Computed values

Crystal & Symmetry & Case & Theory & Remark & Result \\
\hline
Sn3GeTe4 & R3m & interstitial H & r2SCAN+rVV10, against HSE06's band edges & - & depth of the deepest CTL from the closest band edge 0.14 eV; donor ionization energy 0.19 eV; acceptor transition level relative to the valence band maximum 0.14 eV; E_f(H_i⁺, EF = E_VBM) 1.36 eV \\
Ac(CN2)Cl & P21/m & B on C's site & r2SCAN+rVV10, against HSE06's band edges & - & depth of the deepest CTL from the closest band edge 1.17 eV; donor ionization energy 4.27 eV; dopant acceptor level above the VBM 1.17 eV \\
MgGa2GeN4 & I-42m & interstitial Cu & r2SCAN, against HSE06's band edges & - & depth of the deepest CTL from the closest band edge 0.24 eV \\
CdBe4Te5 & I-4m2 & Li on Be's site & a hydrogen-like model (on r2SCAN+rVV10's band mass) & a hydrogen-like estimate & depth of the deepest CTL from the closest band edge 0.09 eV; acceptor transition level relative to the valence band maximum 0.09 eV \\